Computed values

We ran DFT (r2SCAN) on O₆RuTeZn in P4₂nm and found that its mean combined spin moment of each Ru atom and the polarization it induces is 2 μ_B.
We ran DFT (r2SCAN) on NaMnAs in P4/nmm and found that its mean combined spin moment of each Mn atom and the polarization it induces is 4.49 μ_B.
We ran DFT (r2SCAN) on Al₂CrS₄ in I-4 and found that its mean combined spin moment of each Cr atom and the polarization it induces is 4 μ_B.
We ran DFT (r2SCAN) on Ti2NbIr in P42/mmc and found that its mean combined spin moment of each Ti atom and the polarization it induces is 0.42 μ_B.
We ran r2SCAN+U on AsCrO₆Ti in P-31c and found that its mean combined spin moment of each Cr atom and the polarization it induces is 3 μ_B.
We ran r2SCAN+U+rVV10 on Cl₄CrF₂Rb₂ in Fmmm and found that its mean combined spin moment of each Cr atom and the polarization it induces is 2 μ_B.
When Br₆LiRb₂V in C2/m is calculated with r2SCAN+U+rVV10, the mean combined spin moment of each V atom and the polarization it induces is 2 μ_B.
We ran r2SCAN+U on K₂MnO₁₁U₃ in R-3c and found that its mean combined spin moment of each Mn atom and the polarization it induces is 5 μ_B.
When MoCrNi2 in P4/mmm is calculated with DFT (r2SCAN), the mean combined spin moment of each Cr atom and the polarization it induces is 1.61 μ_B.
We ran DFT (r2SCAN) on V4Mo3Mn in P4/mmm and found that its mean combined spin moment of each Mn atom and the polarization it induces is 2.51 μ_B.
When BaO₆RuSn in P-31c is calculated with DFT (r2SCAN), the mean combined spin moment of each Ru atom and the polarization it induces is 1.92 μ_B.
We ran DFT (r2SCAN) on CrO₃Pb in Pm-3m and found that its mean combined spin moment of each Cr atom and the polarization it induces is 2 μ_B.
We ran DFT (r2SCAN) on Ba₂O₆RhZn in Fm-3m and found that its mean combined spin moment of each Rh atom and the polarization it induces is 2.87 μ_B.
When Fr3Mn2I8 in R-3m is calculated with DFT (r2SCAN), the mean combined spin moment of each Mn atom and the polarization it induces is 4.49 μ_B.
When FeGe₂Y in Pnma is calculated with DFT (r2SCAN), the mean combined spin moment of each Fe atom and the polarization it induces is 2.34 μ_B.
We ran DFT (r2SCAN) on Cu₃GeRh₄ in I4/mmm and found that its mean combined spin moment of each Rh atom and the polarization it induces is 0.44 μ_B.
We ran r2SCAN+U on Co₂O₈PaRe in Cmmm and found that its mean combined spin moment of each Co atom and the polarization it induces is 3 μ_B.
When K2CuCoF6 in P4/mmm is calculated with DFT (r2SCAN), the mean combined spin moment of each Co atom and the polarization it induces is 2 μ_B.
We ran r2SCAN+U on TlCrP2O7 in P21/c and found that its mean combined spin moment of each Cr atom and the polarization it induces is 3 μ_B.
When CaF₅V in P2₁/c is calculated with r2SCAN+U, the mean combined spin moment of each V atom and the polarization it induces is 2 μ_B.
When CuNiO₆Pt₂ in Cmmm is calculated with r2SCAN+U, the mean combined spin moment of each Cu atom and the polarization it induces is 1 μ_B.
We ran DFT (r2SCAN) on AlNi₂O₇Sr₂Y in Ima2 and found that its mean combined spin moment of each Ni atom and the polarization it induces is 1.87 μ_B.
We ran DFT (r2SCAN) on F₆PbPdRb₂ in Fm-3m and found that its mean combined spin moment of each Pd atom and the polarization it induces is 2 μ_B.
When Rb2NaCrI6 in C2/m is calculated with r2SCAN+U+rVV10, the mean combined spin moment of each Cr atom and the polarization it induces is 3 μ_B.